First-principles data

compound & space group & functional & remark & result \\
\hline
rhombohedral CuAlTi$_{2}$O$_{6}$ & R3, rhombohedral & MACE-MPA-0 (machine-learned potential) & - & unit-cell volume (hexagonal axes, Z = 3) 303.6 Å³; volume per atom 10.12 Å³ \\
orthorhombic Ba$_{4}$ZnCuH$_{12}$ & Cmmm, orthorhombic & DFT (PBEsol) & doubtful: it relaxed to a cell whose proportions differ from the given one's by over 8% & unit-cell volume 463.2 Å³; number of formula units Z 2 \\
orthorhombic Nd$_{3}$NSe$_{3}$ & Pnma, orthorhombic & HSE06 hybrid DFT & - & unit cell volume (Z = 4) 715.1 Å³ \\
trigonal BaCa$_{2}$S$_{3}$ & P$\bar{3}$m1, trigonal & DFT (PBEsol) & - & volume of the conventional unit cell 151.9 Å³; number of atoms in the cell 6; volume per atom 25.31 Å³ \\
orthorhombic Be$_{2}$CON$_{2}$ & Pmc2$_{1}$, orthorhombic & r2SCAN meta-GGA & - & volume of the unit cell 86.76 Å³; number of atoms in the cell 12 \\
monoclinic SrAg$_{4}$PbO$_{4}$ & C2, monoclinic & MACE-MPA-0 (machine-learned potential) & - & conventional cell volume (Z = 2) 379.6 Å³ \\
hexagonal ScTcC$_{2}$ & P6$_{3}$/mmc, hexagonal & r2SCAN meta-GGA & - & unit-cell volume (Z = 2) 85.36 Å³; volume per atom 10.67 Å³ \\
tetragonal Hg$_{4}$BeSe$_{5}$ & I$\bar{4}$, tetragonal & r²SCAN+rVV10 & - & unit-cell volume 519.2 Å³; number of formula units Z 2 \\